DFT results

Calculations on ScPt2Au [I4/mmm, no. 139] with r²SCAN yield an absorptive part of the interband relative permittivity at 3 eV of 18 and an absorptive part of the interband relative permittivity at 5 eV of 9.7.
With r2SCAN shifted to the HSE06 gap, we obtain for Ga7AlO12 [P-1, no. 2] a direct absorption edge (α = 1 μm⁻¹) of 4.50 eV, a computed optical absorption onset relative to E_g of 0.12 eV, a direct absorption edge (α = 10 μm⁻¹) of 5.57 eV, a direct absorption coefficient at 589 nm of 0.00 per μm and an ideal solar conversion efficiency of a 0.5 micron thick PV cell without phonon-assisted absorption of 0.0 %.
With GGA-PBEsol, we obtain for La5TiIn2N2 [I4/mmm] (remark: without LO-TO splitting) a highest-frequency Γ mode without LO–TO splitting of 492 cm-1.
With GGA-PBEsol, we obtain for a neutral P-on-As antisite (site 1 of 2) in Nb8As3P5 [Cmm2] (32-atom cell) a density of states N(E) averaged over approximately E_F ± 0.4 eV of 0.273 states/eV per atom.
With r2SCAN+rVV10, we obtain for cubic ThN(100)/cubic HfN(100) a separation work of 1.38 J m⁻², a closest atomic contact across the interface of 2.14 Å and a work function difference (ThN minus HfN) of 0.50 eV.
With r2SCAN with HSE06 band edges, we obtain for a Ho substitutional on Ge in GeS2 [I-42d] (in the growth that favours it most) (remark: further charges may be stable) a formation energy (charge +2, Fermi level at VBM) of 1.24 eV, a formation energy (charge +1, Fermi level at VBM) of 1.94 eV and a formation energy (charge -1, Fermi level at VBM) of 3.60 eV.
With r2SCAN+U, we obtain for a Vac_O^{0} center in YFeGe2O7 [C2/m, no. 12] (O-rich) an E_form of 3.8 eV.
With r2SCAN+U, we obtain for CoRh2TiO6 [R3] an ab-plane effective electron mass of 2.3 m_0 and a m_e* along c of 2.9 m_0.
Calculations on YCo2Al3 [Imma] with r²SCAN yield a NN Co–Al separation of 2.47 Å and a NN Y–Co separation of 3.00 Å.
With r2SCAN+U, we obtain for Mg2MnF6 [P42/mnm, no. 136] an effective DOS N_v (T = 300 K) of 1.3e+21 per cm³, a splitting between the top valence band and the next same-spin band of 0.00 eV and an E_VBM − E_VBM(opposite spin) of 2.87 eV.
With r²SCAN, we obtain for NbRuRhIr [Pmmm] a ρ × λ (worst axis) of 8.93 ×10⁻¹⁶ Ω m².
With r²SCAN, we obtain for Ag2Au3In2 [C2/m, no. 12] a colour parameter L* of 90, a redness (a*) of 1, a color parameter b* of 3 and a chroma C* of 3.
With r2SCAN+rVV10, we obtain for NaZnSbSe3 [P21/m, no. 11] a centre of gravity of the occupied Se 4p states with respect to the top of the valence band of -2.22 eV.
Calculations on SrMg2Ag2Sn2 [R-3m, no. 166] with r²SCAN yield a real relative permittivity (n² − k²) at 633 nm of 10 and an absorptive part ε_2 of the complex permittivity for 633 nm light of 20.
With r²SCAN, we obtain for HfTi5Zn4 [P4/mmm] a ρ × λ (worst axis) of 103 ×10⁻¹⁶ Ω m².
With mBJ, we obtain for chalcopyrite ZnSiP2 [I-42d] a harmonic mean of the directional hole effective masses of 0.396 m_0. Experimentally, it has a hole mass of 0.4 m_e.
With r2SCAN+rVV10, we obtain for Mg4Te3Se [P-4m2, no. 115] (remark: without LO-TO splitting) a highest-frequency Γ mode without LO–TO splitting of 299 cm-1.
Calculations on GaAlPAs [R3m, no. 160] with LDA yield a computed E_g (direct) of 1.196 eV.
Calculations on Ag3CoF6 [P21/c] with r2SCAN+U (remark: without LO-TO splitting) yield a highest-frequency Γ mode without LO–TO splitting of 488 cm-1.
Calculations on a C_O center in strontium tungstate [P4/nbm, no. 125] (in the growth that favours it most) with r2SCAN with HSE06 band edges yield a formation energy (charge +3, Fermi level at VBM) of -2.86 eV, a formation energy (charge +1, Fermi level at VBM) of 0.89 eV, a formation energy (charge 0, Fermi level at VBM) of 3.47 eV, a formation energy (charge -1, Fermi level at VBM) of 7.61 eV and a formation energy (charge -2, Fermi level at VBM) of 11.81 eV.
Calculations on a PtSe2/SnSe2 van der Waals heterostructure with r2SCAN+rVV10 yield a binding energy E_b of 13.8 meV/Å², an interlayer distance of 3.44 Å and an interface dipole energy of 0.0537 eV.
Calculations on C6H11Cl3O2 [P21, no. 4] with r2SCAN+rVV10 yield a density of states effective mass for electrons of 12 m_0, an effective density of states in the conduction band at 300 K of 1.1e+21 per cm³, an energy offset of the second conduction band from the first of 0.04 eV, an effective hole mass of 15 m_0, a DOS effective mass m*_DOS (holes) of 8.4 m_0 and an effective DOS N_v (T = 300 K) of 6.1e+20 per cm³.
Calculations on Ba2SrPuO6 [P21/c, no. 14] with r2SCAN+U yield an O 2p PDOS per atom integrated over occupied states of 4.9 and a centre of gravity of the occupied O 2p states with respect to the top of the valence band of -2.36 eV.
Calculations on In2B2P3Sb [R3m, no. 160] with r²SCAN yield a mass per unit volume of 4.794 g/cc, a mean nearest-neighbour (NN) spacing of 2.187 Å, an a of 3.818 Å, a cell length c of 38.36 Å and an average distance from the In site to its first coordination shell of 2.467 Å.